{"compound": "C54 TiGe2", "space_group": "Fddd", "method": "PET-MAD-S 1.6 (machine-learned potential)", "cell volume (24 atoms) [Å³]": 382.3, "volume per atom [Å³]": 15.93}
{"compound": "BiPdBa", "space_group": "Pnma", "method": "r²SCAN", "cell volume [Å³]": 346.3, "number of atoms in the cell": 12}
{"compound": "B19 TiPd", "space_group": "Pmma", "method": "EAM (force field)", "cell volume (Z = 2) [Å³]": 66.58, "volume per atom [Å³]": 16.65}
{"compound": "NbMoN2", "space_group": "P-3m1", "method": "MACE-MPA-0 (machine-learned potential)", "cell volume [Å³]": 167.8, "number of atoms in the cell": 16}
{"compound": "gallium sesquisulfide", "space_group": "R-3", "method": "r²SCAN", "cell volume (hexagonal axes, 30 atoms) [Å³]": 562.3, "volume per atom [Å³]": 18.74}
{"compound": "zinc-blende cobalt(II) selenide", "method": "r2SCAN+rVV10", "cell volume (Z = 4) [Å³]": 165.4}
{"compound": "YSc2Ag3S6", "space_group": "P31m", "method": "HSE06", "cell volume [Å³]": 261.5, "number of atoms in the cell": 12}
{"compound": "Cs2SnBr3I3", "space_group": "R3m", "method": "SevenNet-l3i5 (machine-learned potential)", "cell volume (hexagonal axes) [Å³]": 1194, "number of formula units Z": 3}
{"compound": "CdMg2O3", "space_group": "Immm", "method": "BLYP", "cell volume [Å³]": 137.7, "number of formula units Z": 2}
{"compound": "La(CN2)Br", "space_group": "P21/m", "method": "r²SCAN", "cell volume [Å³]": 170.4, "number of atoms in the cell": 10}
{"compound": "ordered Rb0.5K0.5Ag", "space_group": "Cmcm", "method": "r2SCAN+rVV10", "cell volume (16 atoms) [Å³]": 690.6}
{"compound": "strontium zinc oxysulfide", "space_group": "R3m", "method": "rev-vdW-DF2", "cell volume (hexagonal axes, Z = 3) [Å³]": 232.9, "volume per atom [Å³]": 19.41}
{"compound": "AlGa3N3P", "space_group": "R3m", "method": "HSE06", "cell volume (hexagonal axes, 24 atoms) [Å³]": 315.5}
{"compound": "Ag3Na3P2", "space_group": "Pmmm", "method": "PBEsol", "cell volume (8 atoms) [Å³]": 196.3}
{"compound": "Sr3CaSe8", "space_group": "P2", "method": "HSE06", "cell volume [Å³]": 343.1, "number of formula units Z": 1}
{"compound": "Nb2Fe3Al", "space_group": "P4/mmm", "method": "PET-OMat-S (machine-learned potential)", "cell volume [Å³]": 81.85, "number of atoms in the cell": 6, "volume per atom [Å³]": 13.64}